Simulation summary

Formula  Space group  System  Theory  Remark  Result
Co3CrP4  Pm  -  r²SCAN  -  avg. Bader charge (Cr) 0.88 e; avg. Bader charge (Co) 0.23 e; avg. Bader charge (P) -0.39 e
Hf2Co12B7  P-6  -  r²SCAN  -  Hf 5d PDOS at E_F (states/eV/Hf atom) 0.26; Co 3d PDOS at E_F (states/eV/Co atom) 0.60; B 2p PDOS at E_F (states/eV/B atom) 0.12
Au4LaSb  F-43m  -  r²SCAN  -  avg. Bader charge (La) 1.73 e; avg. Bader charge (Au) -0.37 e; avg. Bader charge (Sb) -0.24 e
La8CoPd2  C2/m  -  r²SCAN  -  K_0 29 GPa
B4Zr3  Immm  cell parameters taken from Ti3B4  r²SCAN  -  mean distance to the closest neighbouring atom 2.008 Å; average first-shell bond length around the Zr site 2.389 Å
InRbS2  C2/c  geometry: r2SCAN-rVV10  r2SCANh  -  calculated minimum vertical gap between the valence and conduction bands 3.34 eV
In2O6Zn3  R3m  under biaxial strain of +1.5% in the (0001) plane  PET-OMAD-S (machine-learned potential)  -  lowest zone-center optical phonon frequency (negative if imaginary) 53.30 cm⁻¹
P63/mmc Re(0001) on P21/c As2Se3(010)  -  -  r2SCAN+rVV10  this method failed a lab check: work of separation  W_sep 2.45 J/m^2